In5AuSe8 [#216]; r²SCAN+rVV10; heat capacity C_v at 50 K 150 J/(mol K); heat capacity C_v at 100 K 262 J/(mol K); heat capacity C_v at 200 K 322 J/(mol K); heat capacity C_v at 298 K 336 J/(mol K); heat capacity C_v at 600 K 346 J/(mol K); heat capacity C_v at 1000 K 349 J/(mol K)
ScLa2SbO7 [#74]; r2SCAN; heat capacity C_v at 50 K 33 J/(mol K); heat capacity C_v at 100 K 91 J/(mol K); heat capacity C_v at 200 K 176 J/(mol K); heat capacity C_v at 298 K 218 J/(mol K); heat capacity C_v at 600 K 257 J/(mol K); heat capacity C_v at 1000 K 268 J/(mol K)